Compound & Symmetry & Method & Remark & Result \\
\hline
tetragonal CdZnGe2As4 & I-4 & PBEsol & - & volume of the conventional unit cell 379.6 Å³; number of atoms in the cell 16 \\
tetragonal MnPtO4 & I41md & PBEsol & not the ground state & volume of the conventional unit cell 239.6 Å³; number of atoms in the cell 24; volume per atom 9.981 Å³ \\
trigonal HfNbSi2C4 & P3m1 & mBEEF & - & volume of the conventional unit cell (Z = 1) 100.2 Å³ \\
triclinic Al2Sn2Si2O11 & P-1 & rev-vdW-DF2 & - & volume of the conventional unit cell 243.7 Å³; number of atoms in the cell 17 \\
ScZnInC2 & P-4m2 & optB88-vdW & - & volume of the conventional unit cell (Z = 1) 78.37 Å³ \\
tetragonal AgAl3As2Se2 & P-4m2 & MS0 & - & volume of the conventional unit cell 191.1 Å³; number of formula units Z 1 \\
BiSb3Te6 & Cm & r2SCAN+D3(BJ) & - & volume of the conventional unit cell 678.0 Å³; number of atoms in the cell 20 \\
WC-type ZrS & P-6m2 & PBE & - & volume of the conventional unit cell 35.79 Å³; number of formula units Z 1 \\
cubic Cu4Al & P213 & r²SCAN & - & volume of the conventional unit cell 244.2 Å³; number of atoms in the cell 20 \\
tetragonal MnFe2CuTe4 & P-42m & MACE-MPA-0 (machine-learned potential) & not the ground state; doubtful: it relaxed to a cell whose proportions differ from the given one's by over 8% & volume of the conventional unit cell 206.3 Å³; number of atoms in the cell 8 \\
orthorhombic AuAsTe & P212121 & r2SCAN+D4 & - & volume of the conventional unit cell (12 atoms) 315.4 Å³ \\
monoclinic Bi2OS2 & P21/c & HSE06 & - & volume of the conventional unit cell 439.9 Å³; number of atoms in the cell 20 \\
hexagonal Ni7Al2Ga2 & P-6m2 & PBE & - & volume of the conventional unit cell (Z = 1) 137.1 Å³ \\
trigonal TaSi4C5 & P3m1 & r²SCAN & - & volume of the conventional unit cell 111.4 Å³; number of formula units Z 1 \\
cubic NiAlGe & F-43m & PBEsol & - & volume of the conventional unit cell 174.2 Å³; number of atoms in the cell 12 \\
In3B2N5 & R3m & PBE & - & volume of the conventional unit cell (hexagonal axes) 357.5 Å³; number of atoms in the cell 30; volume per atom 11.92 Å³ \\
orthorhombic Ca2TcAs2 & Ibam & r²SCAN & - & volume of the conventional unit cell (Z = 4) 482.8 Å³ \\
tetragonal Sr2HfSe4 & I4/mmm & r2SCAN+SOC & - & volume of the conventional unit cell 412.3 Å³; number of atoms in the cell 14 \\
Ta3Au2N2 & P63/mmc & r²SCAN & - & volume of the conventional unit cell (Z = 2) 192.5 Å³; volume per atom 13.75 Å³ \\
orthorhombic Cs2Na4CuAgO4 & Cmmm & MACE-MPA-0+D3(BJ) (machine-learned potential) & - & volume of the conventional unit cell (Z = 2) 437.2 Å³ \\
rhombohedral CaTiAsTe & R3m & r²SCAN & - & volume of the conventional unit cell (hexagonal axes, Z = 3) 289.6 Å³; volume per atom 24.13 Å³ \\
wurtzite-stannite Cu2MgSiS4 & - & revTPSS & - & volume of the conventional unit cell 298.9 Å³; number of formula units Z 2 \\
trigonal TiTa7Al2C6 & P3m1 & PET-OMAD-S (machine-learned potential) & - & volume of the conventional unit cell 200.2 Å³; number of atoms in the cell 16 \\
AlB2-type NbB2 & P6/mmm & r²SCAN & - & volume of the conventional unit cell 27.69 Å³; number of formula units Z 1 \\
tetragonal Fe2Rh4ZnAl & P4/mmm & r²SCAN & - & volume of the conventional unit cell 106.1 Å³; number of atoms in the cell 8 \\
orthorhombic Tm2FeC4 & Ibam & r²SCAN & - & volume of the conventional unit cell (Z = 4) 343.3 Å³; volume per atom 12.26 Å³ \\
monoclinic GaAl2P3 & Cc & r²SCAN & - & volume of the conventional unit cell (Z = 4) 491.3 Å³ \\
monoclinic BeCdHgS3 & Cm & PBEsol & - & volume of the conventional unit cell 248.7 Å³; number of atoms in the cell 12 \\
hexagonal Ti4Ga3 & P6/mmm & r2SCAN+D3(BJ) & - & volume of the conventional unit cell (Z = 1) 106.8 Å³ \\
tetragonal Sc3Mn2Zn & P4/mmm & AM05 & - & volume of the conventional unit cell (6 atoms) 100.0 Å³ \\
orthorhombic ZrRuAs & Pnma & r²SCAN & - & volume of the conventional unit cell (Z = 4) 197.8 Å³; volume per atom 16.48 Å³ \\
triclinic NaBi3S5 & P-1 & HSEsol & - & volume of the conventional unit cell (Z = 2) 465.3 Å³ \\